r2SCAN gives KSr$_{4}$(BO$_{3}$)$_{3}$ (No. 40) an elastic constant (C11) of 166 GPa, an elastic constant (C12) of 51.1 GPa, an elastic constant (C13) of 51.4 GPa, an elastic constant (C22) of 124 GPa, an elastic constant (C23) of 54.4 GPa and an elastic constant (C33) of 162 GPa.
r²SCAN+rVV10 gives Mg$_{2}$InBi (No. 11) an elastic constant (C11) of 57.6 GPa, an elastic constant (C12) of 34.0 GPa, an elastic constant (C13) of 25.5 GPa, an elastic constant (C22) of 72.4 GPa, an elastic constant (C23) of 36.9 GPa and an elastic constant (C33) of 65.3 GPa.